First-principles data

HSE gives LiZrPdGa (space group F-43m) a cell volume of 249.1 Å³ and a number of formula units Z of 4. HSE predicts that GaInSbAs (space group Pca21, No. 29) has a unit cell volume of 454.2 Å³, a number of atoms in the cell of 16 and a volume per atom of 28.39 Å³. HSE predicts that AuInSe2 (space group R-3m) has a cell volume V (hexagonal axes, Z = 3) of 332.2 Å³. r2SCAN+rVV10 gives Hf3N4 (hafnium nitride) (space group C2/m, No. 12) a volume of the unit cell (14 atoms) of 182.4 Å³.